Cs₂UO₄ (caesium uranate) [I4/mmm] was studied in r2SCAN+rVV10, where its net moment equals 0.00 μB per atom.